compound & space group & case & method & remark & result \\
\hline
Dy$_{2}$NiAs$_{2}$ & P6$_{3}$/mmc & p-type carriers & r2SCAN + SOC & The undoped crystal's own electrons and holes change the coefficient by 10 μV/K or more up to 10²¹ per cm³ at 300 K, up to 10²¹ at 600 K and up to 10²¹ at 900 K, and the second set's often at heavier doping and lower temperature too. Those values, of which some even have their sign reversed, hang on the overlap, and on giving electrons and holes the same relaxation time. r2SCAN can close a real gap. In the DFT code and without spin-orbit coupling, HSE06 gives these bands no gap & maximum PF/τ at 300 K 0.00066 ×10¹⁰ W/(m K² s) \\
B$_{8}$P$_{6}$SbAs & Amm2 & -1.2% uniaxial strain along [001] & DFT-r2SCAN & - & conduction-band effective mass 0.30 m_0 \\
PuLi$_2$RbI$_6$ & No. 146 & - & DFT-HSE06 & - & theoretical minimum direct energy gap 2.80 eV \\
Rb2TaI2Br4 & Fmmm & - & r2SCAN+rVV10 shifted to the HSE06 gap & - & theoretical excess of the optical onset over the energy gap 0.43 eV; photon energy hν at the 10 per micron onset of direct absorption 2.58 eV; α at 589 nm (direct transitions only) 0.14 per μm; ideal solar conversion efficiency of a 0.5 micron thick PV cell without phonon-assisted absorption 6.6 % \\
Ba2CuAgSb2 & P-6m2 & - & r2SCAN+rVV10 & - & energy above the hull (EAH) 18 meV atom⁻¹; crystal binding energy relative to isolated atoms 3.75 eV/atom; calculated density 6.35 g/cm^3; ΔH$_{f}$ (incl. SOC) -0.864 eV/atom \\
Na$_{6}$CoS$_{4}$ & P6$_{3}$mc & - & DFT-r2SCAN & - & F$_{vib}$ including zero-point energy at 50 K 32 meV atom⁻¹; F$_{vib}$ including zero-point energy at 100 K 29 meV atom⁻¹; F$_{vib}$ including zero-point energy at 200 K 11 meV atom⁻¹; F$_{vib}$ including zero-point energy at 298 K -17 meV atom⁻¹; F$_{vib}$ including zero-point energy at 600 K -146 meV atom⁻¹; F$_{vib}$ including zero-point energy at 1000 K -377 meV atom⁻¹ \\
hexagonal-diamond Ge & P6$_{3}$/mmc & +2.4% biaxial strain in the (11-20) plane, other dimensions held & AM05 & - & strain energy per atom 13.22 meV atom⁻¹; average in-plane normal stress (+ tensile, − compressive) 3.603 GPa \\
CsCu$_{2}$Sc$_{3}$Se$_{6}$ & C2/m & - & DFT-r2SCAN & - & energy above the hull (EAH) 0.0 meV atom⁻¹; crystal binding energy relative to isolated atoms 4.49 eV/atom; calculated density 4.93 g/cm^3 \\